| Formula | Space group | Method | Result |
|---|---|---|---|
| rhombohedral Ga1 In1 O4 Zn1 | R3m, #160 | PET-MAD-S 1.6 (machine-learned potential) | unit cell volume (hexagonal axes, 21 atoms) 244.3 Å³; volume per atom 11.63 Å³ |
| monoclinic Hf3 Pt1 S8 | P2/m, #10 | PBE+D3(BJ) | unit cell volume (12 atoms) 249.1 Å³ |
| hexagonal Si | P6$_{3}$/mmc, #194 | PET-OMAD-S (machine-learned potential) | unit cell volume (4 atoms) 55.90 Å³ |
| N-melilite (Y$_{2}$Si$_{3}$O$_{3}$N$_{4}$) | - | DFT-r2SCAN | unit cell volume 282.5 Å³; number of formula units Z 2 |
| Sr2YbReO6 | Fm-3m | DFT-r2SCAN | unit cell volume (40 atoms) 554.0 Å³ |
| orthorhombic Ca7 Cu8 Ni1 O16 | Amm2, #38 | DFT-HSE06 | unit cell volume 762.2 Å³; number of formula units Z 2 |
| monoclinic C5 O1 Ti6 | C2/m, #12 | DFT-r2SCAN | unit cell volume 242.4 Å³; number of formula units Z 2; volume per atom 10.10 Å³ |
| monoclinic Ag3 As11 | Cm, #8 | DFT-r2SCAN | unit cell volume (28 atoms) 701.4 Å³ |
| rhombohedral Ni1 Pt2 Sc4 Zn1 | R$\bar{3}$m, #166 | DFT-r2SCAN | unit cell volume (hexagonal axes, Z = 3) 416.2 Å³ |
| tetragonal Cu2 In1 Ni1 Sn8 | I4/mmm, #139 | MACE-MPA-0 (machine-learned potential) | unit cell volume (24 atoms) 590.8 Å³; volume per atom 24.62 Å³ |
| CaCdCu4O6 | Pmm2 | PET-MAD-S 1.6 (machine-learned potential) | unit cell volume (Z = 1) 143.8 Å³ |
| CoZnAl2 | Cmcm | DFT-r2SCAN | unit cell volume 216.7 Å³; number of formula units Z 4 |